First-principles data

According to r²SCAN, Mg6Ni2Sn (Immm, No. 71) has a wavelength (dip in reflectance) of 570 nm and a reflectance (dip in reflectance) of 63 %.
According to r²SCAN, FPRhSr (P4/nmm, No. 129) has a wavelength (dip in reflectance) of 740 nm and a reflectance (dip in reflectance) of 19 %.